DFT results

* W₁₀ZnC₁₀ (P3m1): DFT (r2SCAN) unit cell volume (Z = 1) 227.6 Å³
* NaGeP (R3m): DFT (LDA) unit cell volume (hexagonal axes) 188.0 Å³, number of atoms in the cell 9
* Na₃Sc₂InO₆ (C2/m): DFT (r2SCAN) unit cell volume 285.4 Å³, number of atoms in the cell 24, volume per atom 11.89 Å³
* Zr6CuIn (Pm-3): DFT (r2SCAN) unit cell volume (Z = 1) 169.8 Å³
* Ge₂SbInO₅ (P3m1): rev-vdW-DF2 unit cell volume (9 atoms) 142.8 Å³
* ScAl (I-4m2): DFT-PBEsol unit cell volume (Z = 36) 1361 Å³, volume per atom 18.90 Å³
* Sc₂FeGaC (P4/mmm): DFT (r2SCAN) unit cell volume (5 atoms) 74.45 Å³
* CdSn3Te4 (P4/mmm): DFT-PBEsol unit cell volume 239.9 Å³, number of atoms in the cell 8
* K₂Li₂SeTe (P4mm): hybrid DFT (HSE06) unit cell volume 163.1 Å³, number of formula units Z 1
* BaReOs₃Si₄ (Cm): BEEF-vdW unit cell volume 320.4 Å³, number of atoms in the cell 18, volume per atom 17.80 Å³
* CsPdGa₂ (R3̄m): r2SCAN+rVV10 unit cell volume (hexagonal axes, 12 atoms) 329.5 Å³
* B2 cobalt monoaluminide (Pm3̄m): PET-OMat-S (machine-learned potential) unit cell volume 23.18 Å³, number of atoms in the cell 2, volume per atom 11.59 Å³
* RbAgS (P6̄m2): MACE-MPA-0 (machine-learned potential) unit cell volume (Z = 1) 84.34 Å³
* LiInMn2Sn2 (Imma): DFT (r2SCAN) unit cell volume 516.4 Å³, number of atoms in the cell 24
* CaZnBiSb (I4/mmm): DFT-PBEsol unit cell volume (Z = 4) 408.5 Å³
* half-Heusler YAuSn: DFT (r2SCAN) unit cell volume 300.5 Å³, number of atoms in the cell 12
* Cu2SiS2Se (Imm2): PET-MAD-S 1.6 (machine-learned potential) unit cell volume (12 atoms) 222.4 Å³
* Ca5Al2Si2N8 (Pbcn): DFT (r2SCAN) unit cell volume 875.2 Å³, number of formula units Z 4, volume per atom 12.87 Å³
* Sr2Ca2Bi2S (I4/mmm): DFT-PBEsol unit cell volume 462.3 Å³, number of formula units Z 2, volume per atom 33.02 Å³
* SrPbH2O2ClBr (P3m1): hybrid DFT (HSE06) unit cell volume 157.4 Å³, number of formula units Z 1, volume per atom 19.68 Å³
* LaAg (Pm-3m): CHGNet 0.3.0 (machine-learned potential) unit cell volume (Z = 1) 56.52 Å³
* HfReIr₂Co₂Al₂ (P4̄m2): MACE-MPA-0 (machine-learned potential) unit cell volume 113.8 Å³, number of formula units Z 1, volume per atom 14.23 Å³
* chromium diboride (R3̄m): DFT-PBEsol unit cell volume (hexagonal axes) 138.4 Å³, number of formula units Z 6, volume per atom 7.688 Å³
* Zn3SeTe2 (P63mc): PET-OMat-S (machine-learned potential) unit cell volume (12 atoms) 331.1 Å³, volume per atom 27.59 Å³